crystal & space group & theory & remark & result \\
\hline
Al1 Cu6 & R$\bar{3}$ & r2SCAN & - & unit cell volume (hexagonal axes, Z = 3) 250.4 Å³; volume per atom 11.92 Å³ \\
Bi1 S3 Sb1 & Cm & PBE+D3(BJ) & - & unit cell volume (Z = 4) 483.1 Å³; volume per atom 24.15 Å³ \\
BaNaMg2In2 & P-3m1 & PBEsol & - & unit cell volume 177.3 Å³; number of formula units Z 1 \\
Mo1 Te2 Ti2 & I4/mmm & r2SCAN+rVV10 & - & unit cell volume 212.0 Å³; number of atoms in the cell 10; volume per atom 21.20 Å³ \\
L12 Pd$_{3}$Au & - & PBEsol & - & unit cell volume (Z = 1) 60.47 Å³ \\
S4 Si1 Sn1 & I$\bar{4}$ & optB88-vdW & doubtful: it relaxed to a cell whose proportions differ from the given one's by over 8% & unit cell volume 298.4 Å³; number of atoms in the cell 12; volume per atom 24.87 Å³ \\
Li3 Mg1 Mo2 Pd18 & I4mm & PBEsol & - & unit cell volume (Z = 2) 689.1 Å³; volume per atom 14.36 Å³ \\
LaBi2O4Br & P4/mmm & PET-OMAD-S (machine-learned potential) & - & unit cell volume 145.6 Å³; number of atoms in the cell 8; volume per atom 18.20 Å³ \\
PdSb & P213 & r2SCAN & - & unit cell volume 159.2 Å³; number of atoms in the cell 8; volume per atom 19.90 Å³ \\
Ca1 Hf1 S2 Sb2 & P4mm & r2SCAN & - & unit cell volume (6 atoms) 139.3 Å³; volume per atom 23.22 Å³ \\
Ge3 Ru6 Si3 Zr1 & P$\bar{6}$m2 & r2SCAN & - & unit cell volume (13 atoms) 193.9 Å³; volume per atom 14.91 Å³ \\
Al1 Cu1 & C2/m & PBE & - & unit cell volume 110.1 Å³; number of formula units Z 4 \\
Ge3 Se3 Sn1 Te1 & Pm & rVV10 & - & unit cell volume (8 atoms) 220.1 Å³; volume per atom 27.51 Å³ \\
Co2 Sb4 Zn3 & P$\bar{1}$ & r2SCAN+rVV10 & - & unit cell volume 1306 Å³; number of atoms in the cell 72 \\
Hg1 Ni2 Pr1 & Pnma & PBE & - & unit cell volume (Z = 4) 313.1 Å³ \\
ScZr5N4 & C2/m & PBEsol & - & unit cell volume (20 atoms) 282.6 Å³; volume per atom 14.13 Å³ \\
Cu2 Ge1 Se4 Sr1 & I$\bar{4}$2m & TM & - & unit cell volume (16 atoms) 362.6 Å³; volume per atom 22.66 Å³ \\
Al1 Ga2 Ge5 Ti4 & I$\bar{4}$m2 & r2SCAN & - & unit cell volume 381.8 Å³; number of formula units Z 2 \\
MoPb2 & P6222 & PET-OMAD-S (machine-learned potential) & - & unit cell volume (9 atoms) 195.6 Å³ \\
Se1 Te1 W1 & P6$_{3}$mc & rev-vdW-DF2 & - & unit cell volume 137.2 Å³; number of formula units Z 2 \\
Sc$_{2}$C (discandium carbide) & R$\bar{3}$m & HSE12s & - & unit cell volume (hexagonal axes) 158.3 Å³; number of atoms in the cell 9 \\
MnFeAlO4 & Pnma & PBE+U & - & unit cell volume 314.2 Å³; number of atoms in the cell 28; volume per atom 11.22 Å³ \\
Ca1 N4 Sr7 & R3m & r2SCAN & - & unit cell volume (hexagonal axes) 1045 Å³; number of formula units Z 3 \\
As4 Ge1 Mg2 Pb1 & I$\bar{4}$ & MACE-MPA-0 (machine-learned potential) & - & unit cell volume (Z = 2) 448.1 Å³; volume per atom 28.01 Å³ \\